AuAlS2 in R-3m was studied in r²SCAN, where its lowest optical phonon at the zone centre (negative if imaginary) equals 91.69 cm⁻¹, its mean linear thermal expansion coefficient at 300 K equals 7.027 10⁻⁶/K, its thermal expansion coefficient across the c axis at 300 K equals 8.399 10⁻⁶/K, its thermal expansion coefficient along the c axis at 300 K equals 4.284 10⁻⁶/K, its mean Grüneisen parameter at 300 K equals 0.890 and its heat capacity at constant pressure at 300 K equals 87.40 J/(mol K).